{"compound": "Rb₂O₂H₂SeCl₄", "space_group": "Cmc2₁", "system": "hole-type charge carriers", "method": "HSE06 + spin-orbit coupling", "(S²σ/τ)_max at T = 300 K [×10¹⁰ W/(m K² s)]": 8.2, "(S²σ/τ)_max at T = 600 K [×10¹⁰ W/(m K² s)]": 18, "(S²σ/τ)_max at T = 900 K [×10¹⁰ W/(m K² s)]": 23}
{"compound": "LiGe₂N₃", "space_group": "Cmc2₁", "system": "electron transport", "method": "r²SCAN + spin-orbit coupling", "Seebeck coefficient α for a doping density of 1e+18/cm³ at 300 K [μV/K]": -345, "Seebeck coefficient α for a doping density of 1e+19/cm³ at 300 K [μV/K]": -161, "Seebeck coefficient α for a doping density of 1e+20/cm³ at 300 K [μV/K]": -45}